Simulation summary

| crystal | space group | case | theory | result |
|---|---|---|---|---|
| ScHfSb | P4/nmm | (100) surface plane, outermost layer ScHfSb, subsurface ScHfSb | r2SCAN | electron work function 3.83 eV |
| Hf2V2Ru | I4/mmm | - | r2SCAN | plasma energy ħω_p 3.05 eV; √⟨v_F²⟩ 3.33 ×10⁵ m/s; ρ0 × λ 19.8 ×10⁻¹⁶ Ω m²; lowest Drude plasma frequency 1.77 eV; largest principal plasma frequency 3.53 eV; figure of merit ρλ along the optimal transport axis 15.0 ×10⁻¹⁶ Ω m² |
| MgZn3F8 | Cm | holes | HSE06 + spin-orbit coupling | absolute Seebeck coefficient S(T = 900 K) at doping level N = 1e+18 cm⁻³ 796 uV/K; absolute Seebeck coefficient S(T = 900 K) at doping level N = 1e+19 cm⁻³ 598 uV/K; absolute Seebeck coefficient S(T = 900 K) at doping level N = 1e+20 cm⁻³ 399 uV/K; absolute Seebeck coefficient S(T = 900 K) at doping level N = 1e+21 cm⁻³ 203 uV/K |
| Ru6PtPd | Fm-3m | constrained to the Fe6PtPd lattice | PBEsol | density of states within about 0.2 eV of the Fermi energy 0.901 states/eV per atom |